crystal & symmetry & system & functional & remark & result \\
\hline
Ba2YInTe5 & Cmc21 & (100) surface, ending in Ba2YInTe5 over Ba2YInTe5, from the bulk band edges & HSE & - & E$_{vac}$ − E$_{CBM}$ 3.60 eV \\
SrTiNi$_{2}$ & P4/mmm, #123 & - & r²SCAN & - & free-carrier plasma energy without interband screening 3.80 eV; smallest principal Drude plasma energy ħω_p 2.53 eV; lowest plasmon excitation energy 11.80 eV; plasmonic figure of merit −ε′/ε″ at 633 nm 0.35; total solar absorptance of an opaque surface 42 %; T$_{vis}$ of a 10 nm film 32 % \\
VFe$_{3}$Ga & Cmcm, #63 & - & r²SCAN & - & resistivity × MFP, worst axis 26.8 ×10⁻¹⁶ Ω m²; spin polarization of the current 42 % \\
Ni$_{x}$Mn$_{1-x}$MoO$_{4}$ (x = 0.75) & P2/c, #13 & random substitutional alloy & r2SCAN+U & - & atomic volume 10.8 Å3/atom \\
NbNiTe$_{5}$ & Cmcm, #63 & electrons in the conduction band & r2SCAN + SOC & The undoped crystal's own electrons and holes change the coefficient by 10 μV/K or more up to 10²⁰ per cm³ at 300 K, up to 10²¹ at 600 K and up to 10²¹ at 900 K, and the second set's often at heavier doping and lower temperature too. Those values hang on the overlap, and on giving electrons and holes the same relaxation time. r2SCAN can close a real gap. HSE06 gives these bands no gap & S at carrier concentration 1e+18 cm⁻³ and T = 900 K -2 μV/K; S at carrier concentration 1e+19 cm⁻³ and T = 900 K -2 μV/K; S at carrier concentration 1e+20 cm⁻³ and T = 900 K -2 μV/K; S at carrier concentration 1e+21 cm⁻³ and T = 900 K -5 μV/K \\
Ba$_{2}$LaN$_{2}$ & R$\bar{3}$m, #166 & - & r²SCAN & - & interlayer slip barrier per unit area 0.05 meV/Å²; interlayer slip barrier (harder-to-shear interface if there are two) 0.05 meV/Å² \\
MgSiAsP & Cc, #9 & gadolinium-for-magnesium substitution (GdMg), under the most favorable growth conditions for the defect & r2SCAN with HSE06 band edges & - & E$_{f}$(q = 0, E$_{F}$ = E$_{VBM}$) 2.48 eV \\
BaYCuO3 & Pnma & - & r²SCAN & - & magnetization M 0.00 μB/atom \\
LuN & Fm$\bar{3}$m, #225 & - & r²SCAN & - & high-frequency dielectric constant 10.8; ε$_{ion}$ 59.4; real part of the refractive index 3.29; birefringence Δn 0.000; normal-incidence reflectance below the band gap 0.284; electronic polarizability α$_{e}$ 4.86 Å³ per formula unit \\
WMoSeS$_{3}$ & P3m1, #156 & - & HSE & - & calculated smallest direct band-gap energy E$_{g}$,dir 1.27 eV; calculated band gap including spin-orbit coupling 1.08 eV; calculated spin-orbit-corrected direct band-gap energy 1.13 eV \\
RuCo$_{3}$ & P$\bar{6}$m2, #187 & - & r²SCAN & - & magnetization M 1.26 μB/atom \\
CsSrHF$_{2}$ & P4/mmm, #123 & - & r²SCAN & - & effective mass of electrons 0.70 m_0 \\